Simulation summary

Crystal  Space group  Functional  Result
Cs3PS3  R3m, #160  PBEsol  unit cell volume (hexagonal axes) 682.1 Å³; number of formula units Z 3
CuGaI3Br  Cm  vdW-DF-cx  unit cell volume 352.9 Å³; number of atoms in the cell 12
GaAsO4  I41md, #109  r2SCAN  unit cell volume 229.0 Å³; number of atoms in the cell 24; volume per atom 9.540 Å³
TiMo4Cr3N8  P3m1  PBEsol  unit cell volume (16 atoms) 144.8 Å³
TlGaSSe  R3m, #160  vdW-DF2  unit cell volume (hexagonal axes, Z = 6) 732.5 Å³
RuV2O6  P-1, #2  r²SCAN+U  unit cell volume 211.9 Å³; number of formula units Z 2
SrZrPI  R3m, #160  MS0  unit cell volume (hexagonal axes) 333.4 Å³; number of atoms in the cell 12
Au3In2Bi2  C2/m, #12  r2SCAN  unit cell volume 354.6 Å³; number of formula units Z 2